Compound, Space group, Case, Theory, Remark, Result
Ca3AgC, P-1, -, r2SCAN meta-GGA, -, single-crystal elastic constant C44 10.9 GPa; single-crystal elastic constant C55 13.7 GPa; single-crystal elastic constant C66 15.2 GPa; single-crystal elastic constant C14 -4.5 GPa; single-crystal elastic constant C15 -3.4 GPa; single-crystal elastic constant C16 1.3 GPa
scandium fluoride, "Pm3̄m, No. 221", Ti(Sc) center, HSE06 hybrid DFT, further charges may be stable, trap level Et − Ev (0/+) 5.20 eV; donor ionization energy (0/+) 3.60 eV; acceptor ionization energy (−/0) 8.03 eV; trap depth Ec − Et (−/0) 0.77 eV